Q: What does a learned potential, quasi-harmonic to first order, at constant pressure, on a structure that the potential relaxed and DFT didn't give for K4CaMg3F12 in Im-3m?
A: The heat capacity at constant pressure at 300 K by a learned potential is 442 J/(mol K).

Task: estimate the a learned potential, quasi-harmonic to first order, at constant pressure, on a structure that the potential relaxed and DFT didn't result for Ni3InAs in P-6m2.
Answer: heat capacity at constant pressure at 300 K by a learned potential 121.5 J/(mol K)

Task: estimate the PET-OMat, quasi-harmonic to first order, at constant pressure (on a structure that the potential relaxed and DFT didn't) result for Dy2NiAs2 in P63/mmc.
Answer: heat capacity at constant pressure at 300 K by a learned potential 121.0 J/(mol K)

Task: estimate the a learned potential, quasi-harmonic to first order, at constant pressure, on a structure that the potential relaxed and DFT didn't result for K2Na7Lu3Si6O21 in P63/m.
Answer: heat capacity at constant pressure at 300 K by a learned potential 718 J/(mol K)

Q: What does a learned potential, quasi-harmonic to first order, at constant pressure, on a structure that the potential relaxed and DFT didn't give for Cs3NaPb8O18 in R-3m?
A: The heat capacity at constant pressure at 300 K by a learned potential is 630 J/(mol K).

Task: estimate the a learned potential, quasi-harmonic to first order, at constant pressure, on a structure that the potential relaxed and DFT didn't result for Cu5Te2Br in Pnma.
Answer: heat capacity at constant pressure at 300 K by a learned potential 196.8 J/(mol K)

Q: What does PET-OMat, quasi-harmonic to first order, at constant pressure (on a structure that the potential relaxed and DFT didn't) give for CuNi3O4 in Cmmm?
A: The heat capacity at constant pressure at 300 K by a learned potential is 171.2 J/(mol K).

Task: estimate the PET-MAD, quasi-harmonic to first order, at constant pressure (on a structure that the potential relaxed and DFT didn't) result for Ca2LaAlO5 in P4mm.
Answer: heat capacity at constant pressure at 300 K by a learned potential 183.6 J/(mol K)